{"compound": "RbNa2As (rubidium sodium arsenide)", "space_group": "Fm-3m", "method": "r2SCAN+rVV10", "formation energy [eV atom⁻¹]": -0.48}
{"compound": "Ba3Sn2S7 (barium tin sulfide)", "space_group": "P21/c", "method": "r2SCAN+rVV10", "formation energy [eV atom⁻¹]": -1.56}